Within DFT-r2SCAN, Hf2Se3 (space group C2/m) is found to have a plasma frequency of 3.97 eV, a rms Fermi velocity of 5.65 ×10⁵ m/s, a resistivity times mean free path of 18.8 ×10⁻¹⁶ Ω m², a lowest plasma frequency of 3.04 eV, a highest plasma frequency of 4.38 eV and a resistivity times mean free path along best axis of 16.3 ×10⁻¹⁶ Ω m².
Fe2Mn (space group Cmcm) was studied in DFT-r2SCAN, where its plasma frequency equals 5.97 eV, its rms Fermi velocity equals 5.36 ×10⁵ m/s, its resistivity times mean free path equals 9.77 ×10⁻¹⁶ Ω m², its lowest plasma frequency equals 5.54 eV, its highest plasma frequency equals 6.18 eV and its resistivity times mean free path along best axis equals 7.86 ×10⁻¹⁶ Ω m².
Within DFT-r2SCAN, Al4Au4Ba (space group P42/nmc) is found to have a plasma frequency of 4.42 eV, a rms Fermi velocity of 6.25 ×10⁵ m/s, a resistivity times mean free path of 17.2 ×10⁻¹⁶ Ω m², a lowest plasma frequency of 3.38 eV, a highest plasma frequency of 4.85 eV and a resistivity times mean free path along best axis of 14.3 ×10⁻¹⁶ Ω m².
Within DFT-r2SCAN, Ga2Ge4Sr3 (space group C2/m) is found to have a plasma frequency of 3.16 eV, a rms Fermi velocity of 4.81 ×10⁵ m/s, a resistivity times mean free path of 25.4 ×10⁻¹⁶ Ω m², a lowest plasma frequency of 2.48 eV, a highest plasma frequency of 3.47 eV and a resistivity times mean free path along best axis of 22.0 ×10⁻¹⁶ Ω m².
Within DFT-r2SCAN, In9La2Sr (space group P4/mmm) is found to have a plasma frequency of 5.37 eV, a rms Fermi velocity of 7.59 ×10⁵ m/s, a resistivity times mean free path of 13.9 ×10⁻¹⁶ Ω m², a lowest plasma frequency of 5.31 eV, a highest plasma frequency of 5.41 eV and a resistivity times mean free path along best axis of 13.6 ×10⁻¹⁶ Ω m².
Within DFT-r2SCAN, AsBRh3Sr (space group Cmcm) is found to have a plasma frequency of 2.45 eV, a rms Fermi velocity of 3.47 ×10⁵ m/s, a resistivity times mean free path of 29.4 ×10⁻¹⁶ Ω m², a lowest plasma frequency of 2.27 eV, a highest plasma frequency of 2.60 eV and a resistivity times mean free path along best axis of 26.4 ×10⁻¹⁶ Ω m².
Within DFT-r2SCAN, C3Ga3Hf4Ti2 (space group C2/c) is found to have a plasma frequency of 3.75 eV, a rms Fermi velocity of 5.19 ×10⁵ m/s, a resistivity times mean free path of 19.2 ×10⁻¹⁶ Ω m², a lowest plasma frequency of 1.76 eV, a highest plasma frequency of 4.43 eV and a resistivity times mean free path along best axis of 14.1 ×10⁻¹⁶ Ω m².
Within DFT-r2SCAN, Ir2PtRh3 (space group P4/mmm) is found to have a plasma frequency of 7.98 eV, a rms Fermi velocity of 5.51 ×10⁵ m/s, a resistivity times mean free path of 4.56 ×10⁻¹⁶ Ω m², a lowest plasma frequency of 7.06 eV, a highest plasma frequency of 8.40 eV and a resistivity times mean free path along best axis of 4.11 ×10⁻¹⁶ Ω m².
Ga4Pd3RhSr2 (space group P-4m2) was studied in DFT-r2SCAN, where its plasma frequency equals 4.16 eV, its rms Fermi velocity equals 5.63 ×10⁵ m/s, its resistivity times mean free path equals 17.3 ×10⁻¹⁶ Ω m², its lowest plasma frequency equals 3.65 eV, its highest plasma frequency equals 4.39 eV and its resistivity times mean free path along best axis equals 14.8 ×10⁻¹⁶ Ω m².
CoNi5 (space group Cmmm) was studied in DFT-r2SCAN, where its plasma frequency equals 6.63 eV, its rms Fermi velocity equals 4.38 ×10⁵ m/s, its resistivity times mean free path equals 6.83 ×10⁻¹⁶ Ω m², its lowest plasma frequency equals 6.52 eV, its highest plasma frequency equals 6.75 eV and its resistivity times mean free path along best axis equals 6.00 ×10⁻¹⁶ Ω m².
Within DFT-r2SCAN, HfPt2Ag (space group I4/mmm) is found to have a plasma frequency of 4.93 eV, a rms Fermi velocity of 6.96 ×10⁵ m/s, a resistivity times mean free path of 14.9 ×10⁻¹⁶ Ω m², a lowest plasma frequency of 4.22 eV, a highest plasma frequency of 6.10 eV and a resistivity times mean free path along best axis of 9.63 ×10⁻¹⁶ Ω m².
AlAu6Y (space group C2/m) was studied in DFT-r2SCAN, where its plasma frequency equals 5.07 eV, its rms Fermi velocity equals 7.81 ×10⁵ m/s, its resistivity times mean free path equals 15.6 ×10⁻¹⁶ Ω m², its lowest plasma frequency equals 4.19 eV, its highest plasma frequency equals 5.61 eV and its resistivity times mean free path along best axis equals 13.5 ×10⁻¹⁶ Ω m².
Within r²SCAN+rVV10, Bi2Sc3 (space group P4/m) is found to have a plasma frequency of 1.56 eV, a rms Fermi velocity of 1.81 ×10⁵ m/s, a resistivity times mean free path of 42.2 ×10⁻¹⁶ Ω m², a lowest plasma frequency of 1.24 eV, a highest plasma frequency of 2.05 eV and a resistivity times mean free path along best axis of 25.8 ×10⁻¹⁶ Ω m².
Within DFT-r2SCAN, Li4PdRhTl2 (space group P-4m2) is found to have a plasma frequency of 5.54 eV, a rms Fermi velocity of 6.93 ×10⁵ m/s, a resistivity times mean free path of 11.8 ×10⁻¹⁶ Ω m², a lowest plasma frequency of 5.12 eV, a highest plasma frequency of 5.73 eV and a resistivity times mean free path along best axis of 11.0 ×10⁻¹⁶ Ω m².
La5RhSe4 (space group I4/mmm) was studied in r²SCAN+rVV10, where its plasma frequency equals 3.01 eV, its rms Fermi velocity equals 3.90 ×10⁵ m/s, its resistivity times mean free path equals 24.3 ×10⁻¹⁶ Ω m², its lowest plasma frequency equals 2.01 eV, its highest plasma frequency equals 3.40 eV and its resistivity times mean free path along best axis equals 20.2 ×10⁻¹⁶ Ω m².
NaNi4S2 (space group Cmmm) was studied in DFT-r2SCAN, where its plasma frequency equals 2.68 eV, its rms Fermi velocity equals 3.00 ×10⁵ m/s, its resistivity times mean free path equals 22.9 ×10⁻¹⁶ Ω m², its lowest plasma frequency equals 0.72 eV, its highest plasma frequency equals 3.32 eV and its resistivity times mean free path along best axis equals 15.2 ×10⁻¹⁶ Ω m².
Within DFT-r2SCAN, NbNi6Cu5 (space group P2/m) is found to have a plasma frequency of 3.47 eV, a rms Fermi velocity of 3.42 ×10⁵ m/s, a resistivity times mean free path of 15.6 ×10⁻¹⁶ Ω m², a lowest plasma frequency of 2.81 eV, a highest plasma frequency of 4.45 eV and a resistivity times mean free path along best axis of 10.0 ×10⁻¹⁶ Ω m².
Within r²SCAN+rVV10, W3MoTe2Se2S4 (space group P3m1) is found to have a plasma frequency of 0.54 eV, a rms Fermi velocity of 1.91 ×10⁵ m/s, a resistivity times mean free path of 354 ×10⁻¹⁶ Ω m², a lowest plasma frequency of 0.00 eV, a highest plasma frequency of 0.66 eV and a resistivity times mean free path along best axis of 236 ×10⁻¹⁶ Ω m².
Within r²SCAN+rVV10, LaPTe (space group P21/m) is found to have a plasma frequency of 1.74 eV, a rms Fermi velocity of 3.52 ×10⁵ m/s, a resistivity times mean free path of 67.6 ×10⁻¹⁶ Ω m², a lowest plasma frequency of 1.14 eV, a highest plasma frequency of 2.24 eV and a resistivity times mean free path along best axis of 49.4 ×10⁻¹⁶ Ω m².
Cd2Cs3F9Rb (space group P-3m1) was studied in DFT-r2SCAN, where its plasma frequency equals 0.76 eV, its rms Fermi velocity equals 1.31 ×10⁵ m/s, its resistivity times mean free path equals 119 ×10⁻¹⁶ Ω m², its lowest plasma frequency equals 0.70 eV, its highest plasma frequency equals 0.79 eV and its resistivity times mean free path along best axis equals 116 ×10⁻¹⁶ Ω m².
Within DFT-r2SCAN, Fe3PtTa2 (space group P63/mmc) is found to have a plasma frequency of 2.12 eV, a rms Fermi velocity of 1.58 ×10⁵ m/s, a resistivity times mean free path of 18.8 ×10⁻¹⁶ Ω m², a lowest plasma frequency of 1.91 eV, a highest plasma frequency of 2.22 eV and a resistivity times mean free path along best axis of 17.2 ×10⁻¹⁶ Ω m².
Within DFT-r2SCAN, GeSeY (space group P4/nmm) is found to have a plasma frequency of 5.30 eV, a rms Fermi velocity of 8.68 ×10⁵ m/s, a resistivity times mean free path of 18.1 ×10⁻¹⁶ Ω m², a lowest plasma frequency of 0.94 eV, a highest plasma frequency of 6.46 eV and a resistivity times mean free path along best axis of 12.4 ×10⁻¹⁶ Ω m².
Al6CoRu5 (space group Immm) was studied in DFT-r2SCAN, where its plasma frequency equals 4.40 eV, its rms Fermi velocity equals 3.43 ×10⁵ m/s, its resistivity times mean free path equals 10.1 ×10⁻¹⁶ Ω m², its lowest plasma frequency equals 4.21 eV, its highest plasma frequency equals 4.69 eV and its resistivity times mean free path along best axis equals 9.52 ×10⁻¹⁶ Ω m².
As2CuSn (space group I-42d) was studied in DFT-r2SCAN, where its plasma frequency equals 4.24 eV, its rms Fermi velocity equals 5.28 ×10⁵ m/s, its resistivity times mean free path equals 16.2 ×10⁻¹⁶ Ω m², its lowest plasma frequency equals 4.18 eV, its highest plasma frequency equals 4.34 eV and its resistivity times mean free path along best axis equals 15.9 ×10⁻¹⁶ Ω m².